Calculated properties

Calculations on Si replacing Al (Si_Al) in SrGaAlS₄ in No. 125 (growth conditions giving the lowest defect formation energy) with r²SCAN with HSE06 band edges (remark: further charges may be stable) yield a midgap formation energy of -0.32 eV. Calculations on O in an interstitial position (Oᵢ) in 4H-SiC in No. 186 (growth conditions giving the lowest defect formation energy) with r²SCAN with HSE06 band edges (remark: further charges may be stable) yield a midgap formation energy of 5.38 eV. Calculations on Si on Ga's site in ZnGa2SiAs4 in I-42m (in the growth that favours it most) with r²SCAN with HSE06 band edges yield a midgap formation energy of 0.51 eV. Calculations on As on Cu's site in Cu3AsS4 in Pmn21 (site 2a at 0 0.16 0, in the growth that favours it most) with r²SCAN with HSE06 band edges (remark: further charges may be stable) yield a midgap formation energy of 2.11 eV. Calculations on an O vacancy (V_O) in ordered Mg₀.₅Hg₀.₅O in No. 166 (host decomposition products as atomic reservoirs) with r²SCAN with HSE06 band edges (remark: further charges may be stable) yield a midgap formation energy of 1.58 eV. With r²SCAN+rVV10 with HSE06 band edges, we obtain for Sn replacing Sb (Sn_Sb) in cubic GaSb (growth conditions giving the lowest defect formation energy) a midgap formation energy of 0.07 eV. Calculations on O replacing P (O_P) in CuPt-ordered InAs₀.₅P₀.₅ (growth conditions giving the lowest defect formation energy) with r²SCAN+rVV10 with HSE06 band edges yield a midgap formation energy of 1.56 eV. With r²SCAN with HSE06 band edges, we obtain for Li vacancy in Li2TaNbO6 in R3 (site 3a at 0 0 0, in the growth that favours it most) a midgap formation energy of 0.59 eV. With r²SCAN with HSE06 band edges, we obtain for Si replacing Ge (Si_Ge) in orthorhombic Ru₂Ge₃ (Wyckoff 8d, x = 0.17, y = 0.07, z = 0.59, optimal growth conditions for forming this defect) a midgap formation energy of 0.04 eV. With r²SCAN+rVV10 with HSE06 band edges, we obtain for F on Te's site in CdZnTe2 in P3m1 (site 1a at 0 0 0.38, in the growth that favours it most) a midgap formation energy of 1.71 eV. With r²SCAN with HSE06 band edges, we obtain for As replacing Ge (As_Ge) in Ge(SO₃)₂ in No. 14 (growth conditions giving the lowest defect formation energy) a midgap formation energy of 1.54 eV. Calculations on Sn on Sb's site in Ba5Sb4 in Cmce (site 8f at 0 0.11 0.61, in the growth that favours it most) with r²SCAN+rVV10 with HSE06 band edges (remark: further charges may be stable) yield a midgap formation energy of 0.11 eV. Calculations on Se replacing P (Se_P) in CuP₁₀ in No. 2 (2i site at (0.25, 0.91, 0.55), under the growth conditions most favorable for the defect) with r²SCAN+rVV10 with HSE06 band edges yield a midgap formation energy of 0.98 eV. With r²SCAN+rVV10 with HSE06 band edges, we obtain for interstitial Se (Seᵢ) in ordered CdTe₀.₇₅Se₀.₂₅ in No. 215 (growth conditions giving the lowest defect formation energy) a midgap formation energy of 1.56 eV. With r²SCAN with HSE06 band edges, we obtain for Al replacing Mg (Al_Mg) in SrMg₂N₂ in No. 164 (growth conditions giving the lowest defect formation energy) a midgap formation energy of 0.15 eV. With r²SCAN with HSE06 band edges, we obtain for N on S's site in La3CuSiS7 in P63 (site 6c at 0.12 0.59 0.28, in the growth that favours it most) a midgap formation energy of 2.13 eV. Calculations on P on Si's site in Ca2ThSi8O20 in I422 (in the growth that favours it most) with r²SCAN with HSE06 band edges yield a midgap formation energy of 0.74 eV. With r²SCAN+rVV10 with HSE06 band edges, we obtain for Mg vacancy in MgCdGe2As4 in I-4 (in the growth that favours it most) a midgap formation energy of 1.43 eV. With r²SCAN with HSE06 band edges, we obtain for interstitial Dy (Dyᵢ) in Dy₂O₃ in No. 206 (growth conditions giving the lowest defect formation energy) a midgap formation energy of -0.32 eV. Calculations on vanadium replacing Bi in rhombohedral AgBiSe₂ (growth conditions giving the lowest defect formation energy) with r²SCAN with HSE06 band edges yield a midgap formation energy of 0.87 eV. With r²SCAN with HSE06 band edges, we obtain for interstitial Li in LiTa3O8 in C2/c (in the growth that favours it most) (remark: further charges may be stable) a midgap formation energy of -0.95 eV.